Computed values

Cs2KBi (P63/mmc), temperature: 600, bands: hse06, carriers: holes, doping: 19
functional: r2SCAN's bands fitted to HSE06's (with spin-orbit coupling)
Eg used (HSE06+SOC): 0.24 eV

tetragonal HgAl2GeSb4 (I-42m, no. 121), temperature: 600, bands: hse06, carriers: electrons, doping: 19
functional: r2SCAN's bands fitted to HSE06's (with spin-orbit coupling)
Eg used (HSE06+SOC): 0.49 eV

monoclinic SiTe2 (P2_1/c, no. 14), temperature: 900, bands: hse06, carriers: electrons, doping: 19
functional: r2SCAN's bands fitted to HSE06's (with spin-orbit coupling)
Eg used (HSE06+SOC): 1.45 eV

orthorhombic Na2Ga2GeS6 (Fdd2, no. 43)
functional: r2SCAN's bands fitted to HSE06's (with spin-orbit coupling)
Eg used (HSE06+SOC): 3.85 eV